Calculated properties

CaNiIr (Imma) | r2SCAN | energy above hull 20 meV/atom | cohesive energy 5.02 eV/atom | states at Fermi level 0.65 per eV per atom | unenhanced Sommerfeld coefficient 4.59 mJ/(mol K²) | density 9.84 g/cm³ | formation energy with spin-orbit coupling -0.398 eV/atom
LaMg₉Ga₃ (C2/m) | r2SCAN | energy above hull 52 meV/atom | cohesive energy 2.33 eV/atom | states at Fermi level 0.35 per eV per atom | unenhanced Sommerfeld coefficient 10.7 mJ/(mol K²) | density 3.35 g/cm³
ZrCo₆Ga₆ (Immm) | r2SCAN | energy above hull 0.0 meV/atom | cohesive energy 4.22 eV/atom | states at Fermi level 0.25 per eV per atom | unenhanced Sommerfeld coefficient 7.7 mJ/(mol K²) | density 8.26 g/cm³
Ba₃Au₄Zn₂In₂ (P3̄m1) | r2SCAN | energy above hull 88 meV/atom | cohesive energy 3.07 eV/atom | states at Fermi level 0.55 per eV per atom | unenhanced Sommerfeld coefficient 14.3 mJ/(mol K²) | density 8.25 g/cm³ | formation energy with spin-orbit coupling -0.574 eV/atom
CaAg2 (Cmcm) | r2SCAN | energy above hull 27 meV/atom | cohesive energy 2.86 eV/atom | states at Fermi level 0.42 per eV per atom | unenhanced Sommerfeld coefficient 2.97 mJ/(mol K²) | density 6.22 g/cm³
Fe₂CrAl (P4mm) | r2SCAN | energy above hull 198 meV/atom | cohesive energy 4.08 eV/atom | states at Fermi level 0.43 per eV per atom | unenhanced Sommerfeld coefficient 4.04 mJ/(mol K²) | density 6.41 g/cm³
SrReON2 (P1) | r2SCAN | energy above hull 31 meV/atom | cohesive energy 5.68 eV/atom | states at Fermi level 0.17 per eV per atom | unenhanced Sommerfeld coefficient 2.00 mJ/(mol K²) | density 8.60 g/cm³ | formation energy with spin-orbit coupling -1.314 eV/atom
Eu3VO5(OH)3 (P21/m) | r2SCAN | energy above hull 0.0 meV/atom | cohesive energy 5.30 eV/atom | states at Fermi level 0.92 per eV per atom | unenhanced Sommerfeld coefficient 32.4 mJ/(mol K²) | density 6.08 g/cm³
CuAgZn₆ (P4/mmm) | r2SCAN | energy above hull 48 meV/atom | cohesive energy 1.97 eV/atom | states at Fermi level 0.19 per eV per atom | unenhanced Sommerfeld coefficient 3.52 mJ/(mol K²) | density 8.39 g/cm³
YbB6 (Pm-3m) | r2SCAN | energy above hull 0.0 meV/atom | cohesive energy 6.09 eV/atom | states at Fermi level 0.25 per eV per atom | unenhanced Sommerfeld coefficient 4.06 mJ/(mol K²) | density 5.69 g/cm³ | formation energy with spin-orbit coupling -0.487 eV/atom [observed: density 5.55 g/cm³ (cubic, theoretical (X-ray) density)]
Rh₅Pt (Cmmm) | r2SCAN | energy above hull 0.0 meV/atom | cohesive energy 5.50 eV/atom | states at Fermi level 1.35 per eV per atom | unenhanced Sommerfeld coefficient 19.08 mJ/(mol K²) | density 14.05 g/cm³ | formation energy with spin-orbit coupling -0.019 eV/atom
Pd₄Ag₃Bi₂ (P3̄m1) | r2SCAN | energy above hull 47 meV/atom | cohesive energy 3.43 eV/atom | states at Fermi level 0.34 per eV per atom | unenhanced Sommerfeld coefficient 7.11 mJ/(mol K²) | density 11.88 g/cm³ | formation energy with spin-orbit coupling -0.094 eV/atom
Ti₅Ir₄Pd (P4/mmm) | r2SCAN | energy above hull 25 meV/atom | cohesive energy 6.46 eV/atom | states at Fermi level 0.84 per eV per atom | unenhanced Sommerfeld coefficient 19.8 mJ/(mol K²) | density 12.31 g/cm³ | formation energy with spin-orbit coupling -0.855 eV/atom
SrZn₂InSn (I4mm) | r2SCAN | energy above hull 41 meV/atom | cohesive energy 2.46 eV/atom | states at Fermi level 0.23 per eV per atom | unenhanced Sommerfeld coefficient 2.65 mJ/(mol K²) | density 6.18 g/cm³ | formation energy with spin-orbit coupling -0.379 eV/atom
V₃Cr₅ (Cmmm) | r2SCAN | energy above hull 33 meV/atom | cohesive energy 3.90 eV/atom | states at Fermi level 0.87 per eV per atom | unenhanced Sommerfeld coefficient 16.32 mJ/(mol K²) | density 6.68 g/cm³
CrSn₃Se₆ (R3) | r2SCAN+rVV10 | energy above hull 105 meV/atom | cohesive energy 3.48 eV/atom | states at Fermi level 0.34 per eV per atom | unenhanced Sommerfeld coefficient 8.0 mJ/(mol K²) | density 5.75 g/cm³ | formation energy with spin-orbit coupling -0.442 eV/atom
Mg₂Cu₃P (P6₃/mmc) | r2SCAN | energy above hull 118 meV/atom | cohesive energy 3.34 eV/atom | states at Fermi level 0.18 per eV per atom | unenhanced Sommerfeld coefficient 2.58 mJ/(mol K²) | density 5.41 g/cm³
Sc₃Rh₄Al (R3̄m) | r2SCAN | energy above hull 21 meV/atom | cohesive energy 5.78 eV/atom | states at Fermi level 0.18 per eV per atom | unenhanced Sommerfeld coefficient 3.36 mJ/(mol K²) | density 7.60 g/cm³
W₃MnB₄ (Pmm2) | r2SCAN | energy above hull 5 meV/atom | cohesive energy 6.89 eV/atom | states at Fermi level 0.30 per eV per atom | unenhanced Sommerfeld coefficient 5.68 mJ/(mol K²) | density 13.55 g/cm³ | formation energy with spin-orbit coupling -0.386 eV/atom
HoPdAl (Pnma) | r2SCAN | energy above hull 0.0 meV/atom | states at Fermi level 0.41 per eV per atom | unenhanced Sommerfeld coefficient 2.91 mJ/(mol K²) | density 8.50 g/cm³
Ca₂Pt₃CuSb₄ (P4̄m2) | r2SCAN | energy above hull 113 meV/atom | cohesive energy 4.23 eV/atom | states at Fermi level 0.31 per eV per atom | unenhanced Sommerfeld coefficient 7.2 mJ/(mol K²) | density 9.01 g/cm³ | formation energy with spin-orbit coupling -0.676 eV/atom
PtGa₂Al₆ (Immm) | r2SCAN | energy above hull 24 meV/atom | cohesive energy 4.00 eV/atom | states at Fermi level 0.22 per eV per atom | unenhanced Sommerfeld coefficient 4.77 mJ/(mol K²) | density 5.13 g/cm³ | formation energy with spin-orbit coupling -0.343 eV/atom
HfZrBiP (P3̄m1) | r2SCAN | energy above hull 0.0 meV/atom | cohesive energy 5.45 eV/atom | states at Fermi level 0.25 per eV per atom | unenhanced Sommerfeld coefficient 2.32 mJ/(mol K²) | density 9.78 g/cm³ | formation energy with spin-orbit coupling -1.008 eV/atom
BaSrNi2 (Amm2) | r2SCAN | energy above hull 108 meV/atom | cohesive energy 3.21 eV/atom | states at Fermi level 0.53 per eV per atom | unenhanced Sommerfeld coefficient 5.04 mJ/(mol K²) | density 5.12 g/cm³